Simulation summary

According to DFT (r2SCAN), ZnGaF6 (R-3) has a shear modulus of 35.7 GPa, a tensile modulus of 82.0 GPa, a Poisson's ratio σ of 0.15, a theoretical density of 4.43 g/cm3, an inverse volume compressibility of 34.6 GPa and a universal elastic anisotropy index of 2.4.

At the DFT (r2SCAN) level, SrPdAgIn (R3m) shows a shear modulus of 21.6 GPa, a tensile modulus of 56.5 GPa, a Poisson's ratio σ of 0.31, a theoretical density of 6.87 g/cm3, an inverse volume compressibility of 44.4 GPa and a universal elastic anisotropy index of 0.80.

According to DFT (r2SCAN), Zr6Co23 (Fm-3m) has a shear modulus of 88.0 GPa, a tensile modulus of 226 GPa, a Poisson's ratio σ of 0.28, a theoretical density of 8.35 g/cm3, an inverse volume compressibility of 173 GPa and a universal elastic anisotropy index of 0.23.

According to DFT (r2SCAN), FeIr3Zn2 (Cmmm) has a shear modulus of 105 GPa, a tensile modulus of 275 GPa, a Poisson's ratio σ of 0.31, a theoretical density of 15.7 g/cm3, an inverse volume compressibility of 240 GPa and a universal elastic anisotropy index of 0.68.

At the DFT (r2SCAN) level, Y2MgCu2 (P4/mbm) shows a shear modulus of 12.6 GPa, a tensile modulus of 35.5 GPa, a Poisson's ratio σ of 0.41, a theoretical density of 5.07 g/cm3, an inverse volume compressibility of 65.2 GPa and a universal elastic anisotropy index of 0.22.

At the DFT (r2SCAN) level, La2ZrN2Te2 (I4/mmm) shows a shear modulus of 49.0 GPa, a tensile modulus of 117 GPa, a Poisson's ratio σ of 0.20, a theoretical density of 6.73 g/cm3, an inverse volume compressibility of 43.5 GPa and a universal elastic anisotropy index of 2.8.

At the r2SCAN+rVV10 level, Ba2IrPdN (P4/mmm) shows a shear modulus of 32.6 GPa, a tensile modulus of 85.1 GPa, a Poisson's ratio σ of 0.31, a theoretical density of 8.00 g/cm3, an inverse volume compressibility of 65.2 GPa and a universal elastic anisotropy index of 4.5.

According to r2SCAN+U, MgFeSi2O6 (C2/c) has a shear modulus of 52.0 GPa, a tensile modulus of 137 GPa, a Poisson's ratio σ of 0.31, a theoretical density of 3.47 g/cm3, an inverse volume compressibility of 120 GPa and a universal elastic anisotropy index of 0.49.

At the DFT (r2SCAN) level, Ti3TaGe2C2 (P3m1) shows a shear modulus of 107 GPa, a tensile modulus of 268 GPa, a Poisson's ratio σ of 0.25, a theoretical density of 7.61 g/cm3, an inverse volume compressibility of 181 GPa and a universal elastic anisotropy index of 0.26.

At the DFT (r2SCAN) level, Pt3In4 (R-3m) shows a shear modulus of 21 GPa and a tensile modulus of 59 GPa.

At the DFT (r2SCAN) level, KBS2O8 (P4/ncc) shows a shear modulus of 19.7 GPa, a tensile modulus of 47.6 GPa, a Poisson's ratio σ of 0.21, a theoretical density of 2.67 g/cm3, an inverse volume compressibility of 25.5 GPa and a universal elastic anisotropy index of 0.58.

According to DFT (r2SCAN), CrFe2SnC (C2/m) has a shear modulus of 77.7 GPa, a tensile modulus of 194 GPa, a Poisson's ratio σ of 0.25, a theoretical density of 7.68 g/cm3, an inverse volume compressibility of 125 GPa and a universal elastic anisotropy index of 0.36.

At the DFT (r2SCAN) level, NaGa3(N3)N3 (Pmn2_1) shows a shear modulus of 37 GPa and a tensile modulus of 97 GPa.

At the DFT (r2SCAN) level, Ti9InAl2 (P4/mmm) shows a shear modulus of 62.5 GPa, a tensile modulus of 156 GPa, a Poisson's ratio σ of 0.25, a theoretical density of 4.85 g/cm3, an inverse volume compressibility of 102 GPa and a universal elastic anisotropy index of 1.4.

According to DFT (r2SCAN), Ca2In (Pnma) has a shear modulus of 17.8 GPa, a tensile modulus of 44.5 GPa, a Poisson's ratio σ of 0.25, a theoretical density of 3.36 g/cm3, an inverse volume compressibility of 29.0 GPa and a universal elastic anisotropy index of 0.54.

At the DFT (r2SCAN) level, Li(H2SeO3)(HSeO3) (Pc) shows a shear modulus of 21.2 GPa, a tensile modulus of 51.2 GPa, a Poisson's ratio σ of 0.21, a theoretical density of 3.38 g/cm3, an inverse volume compressibility of 28.9 GPa and a universal elastic anisotropy index of 0.49. Measurements on it find a density of 3.391 g/cm³.